First-principles data

CrB-type zirconium monosilicide, [010] axis strained uniaxially by -1.2%
functional: HISS
remark: doubtful
⟨v_F⟩: 5.712 10⁵ m/s

ScZrRuIr (F-43m)
functional: LDA
remark: doubtful
⟨v_F⟩: 3.558 10⁵ m/s

HgYAuGa (F-43m)
functional: r²SCAN
remark: doubtful
⟨v_F⟩: 9.330 10⁵ m/s